double perovskite Sr2LuBiO6 by r²SCAN => bulk modulus B0 135 GPa